First-principles data

HSE predicts that LiMnCrF6 (space group P-31c) has a theoretical least direct gap of 5.00 eV.
r²SCAN+rVV10 gives Fm-3m YB12(111) on P63/mmc Ti(0001) a shortest distance across of 2.16 Å.
HSE gives K2NaNpO4 (space group P2/m) a theoretical least direct gap of 3.47 eV.
r²SCAN predicts that orthorhombic Ga₂InIr₂NiZr₃ (space group Amm2, orthorhombic) has a nearest neighbours (Ni–Ga) of 2.47 Å, a nearest neighbours (Ni–In) of 2.62 Å, a nearest neighbours (Zr–Ni) of 2.69 Å and a nearest neighbours (Zr–Ir) of 2.72 Å.
r²SCAN+rVV10 gives HfCl4 (space group P2/c) (at 300 K) a median speed (heat carriers along the best direction) of 1.3 km/s and a median lifetime (heat carriers along the best direction) of 7.0 ps.
GGA-PBEsol gives tetragonal CdSe₄SiTl₂ (space group I4̄2m, tetragonal) a bulk modulus of 31 GPa.
r²SCAN predicts that cubic Cu₆LuN₈ (space group Fm3̄m, cubic) has a theoretical band gap of 0.0 eV.
r²SCAN, from the Fermi surface gives C15 Ni₂Pr a mean plasma frequency of 3.43 eV.
HSE06+D3 predicts that monoclinic AsP₃S₆ (space group Pc, monoclinic) (element: H) has a mean binding energy of H in the voids of -0.38 eV, a swelling on filling with H of 7.2 % and a theoretical band gap once filled with H of 2.38 eV.
r²SCAN predicts that cubic AlFe₂Ni (space group F4̄3m, cubic) has a states at the Fermi level per eV per atom of its element (Fe 3d) of 0.31, a states at the Fermi level per eV per atom of its element (Ni 3d) of 0.23 and a states at the Fermi level per eV per atom of its element (Al 3p) of 0.21.
r²SCAN+U gives triclinic C₄Ca₂FeMgO₁₂ (space group P1̄, triclinic) a distance to the next valence band of its spin of 1.71 eV and a distance to the valence top of the other spin of 1.03 eV.
HSE12s predicts that tetragonal HfIn₂Pt₁₂Zr (space group I4/mmm, tetragonal) ((110) in-plane biaxial strain of +1.5%) has a density of states within about 0.4 eV of the Fermi level of 0.392 states/eV per atom, an energy relative to the unstrained cell of 5.163 meV/atom and a mean in-plane stress, positive in tension of 3.172 GPa.
r²SCAN predicts that YCo2Al3 (space group P6/mmm) has an elastic constant (C11) of 202 GPa, an elastic constant (C12) of 61.9 GPa, an elastic constant (C13) of 70.4 GPa, an elastic constant (C33) of 240 GPa and an elastic constant (C44) of 78.0 GPa.
r²SCAN with HSE06 band edges predicts that substitutional P on the S site (PS) in B1 CaS has a transition level above valence band (+3/+1) of 0.28 eV, a transition level below conduction band (+3/+1) of 3.14 eV, a transition level above valence band (+1/0) of 0.56 eV, a transition level below conduction band (+1/0) of 2.85 eV, a transition level above valence band (0/-1) of 1.42 eV and a transition level below conduction band (0/-1) of 1.99 eV.
r²SCAN+U shifted to the HSE06 gap gives Na3Fe5O9 (space group C2/c) a refractive index at 589 nm (along b) of 1.99, a refractive index at 589 nm (at 43° from c) of 2.02 and a refractive index at 589 nm (at 44° from a) of 2.05.
r²SCAN+SOC gives rhombohedral As₃PSc₈Se₄ (space group R3̄m, rhombohedral) a density of states within about 0.4 eV of the Fermi level of 0.410 states/eV per atom.
r²SCAN gives layered LiNbO₂ a Frohlich mass (hole) of 0.75 m_e and a Frohlich mass (electron) of 2.8 m_e.
r²SCAN predicts that rhombohedral AuCa₂ClO₂ (space group R3̄m, rhombohedral) ((0001) in-plane biaxial strain of -1%) has an electron effective mass of 0.56 electron masses.
r²SCAN + spin-orbit coupling gives hexagonal FeNi₆Pt (space group P6̄m2, hexagonal) a spin magnetisation of 1.03 T.
r²SCAN gives Mg2Ni4Ga3 (space group Cmce) a unscreened plasma energy of free electrons of 4.04 eV, a least unscreened plasma energy over polarisations of 3.65 eV, a lowest plasmon of 14.91 eV, a plasmonic quality −ε1/ε2 at 633 nm of 0.60, a sunlight absorbed by an opaque piece of 34 % and a daylight through a 10 nm film of 32 %.
r²SCAN gives monoclinic CoSi₂Zr₂ (space group C2/m, monoclinic) (uniaxially strained by +0.8% along [010]) a lowest optical phonon at the zone centre (negative if imaginary) of 126.0 cm⁻¹.
r²SCAN+rVV10 with HSE06 band edges gives S on O's site in MoO3-II (space group P21/m) (site 2e at 0.6 0.25 0.18) a zero phonon line (electron capture at charge +4) of 1.81 eV, a relaxation energy (electron capture at charge +4) of 0.18 eV, a mean phonon energy (electron capture at charge +4) of 69 meV, a lower bound on the Huang Rhys factor (electron capture at charge +4) of 2.6, a classical barrier to nonradiative capture (electron capture at charge +4) of 3.65 eV and an emission peak if radiative (electron capture at charge +4) of 1.63 eV.
r²SCAN+rVV10 predicts that the I4̄2d ZnSnP₂(101)/I4̄2d ZnGeP₂(101) heterojunction (remark: not checked against measurements) has a valence offset (film less substrate) of 0.05 eV and a conduction offset (film less substrate) of -0.06 eV.
HSE predicts that a statistically disordered mixed crystal of IrP₁.₅As₁.₅ (space group Im3̄, cubic) has a gaps to the conduction edge at other points (P) of 0.88 eV and a gaps to the conduction edge at other points (H) of 1.17 eV.